{"compound": "AgCu2AsTe4", "space_group": "I-42m, No. 121", "system": "temperature: 300, mass of: As, mass: 27.0", "method": "Boltzmann equation in r2SCAN+rVV10, with As's mass set to 27", "average phonon linewidth-to-frequency ratio at 300 K from the r2SCAN Boltzmann transport equation with the mass of one element modified [%]": 2.31, "4-phonon to total scattering rate ratio τ_4ph⁻¹/τ_tot⁻¹ for heat-carrying modes with one element's mass rescaled (phonon BTE, r2SCAN, 300 K) [%]": 22.8, "Λ50 at 300 K (phonon BTE, r2SCAN, mass of one element changed) [nm]": 35.5}